compound	symmetry	functional	result
Ta₂Pt₂GaAl	P4̄m2	DFT-HSE06	total moment μ_tot 0.00 μB per formula unit
MnSnF₆	P1̄	vdW-DF2	net magnetic moment 0.00 μB per formula unit
Fe₂PtNiN	P4/mmm	rVV10	total magnetic moment 6.16 μB per formula unit
Ga(CO3)F	Pnnm	r2SCAN+rVV10	net moment per formula unit 0.00 μB
Tl₂TeO₃	Pmn2₁	DFT-r2SCAN	net magnetic moment 0.00 μB per formula unit
K4BN2Cl	Cmmm	DFT-r2SCAN	total magnetic moment per formula unit 0.00 μB
NaSrZrSbO6	F-43m	DFT-r2SCAN	total magnetic moment per formula unit 0.00 μB
Na2Ti9N12	C2/m	DFT-PBEsol	magnetic moment per formula unit 0.00 μB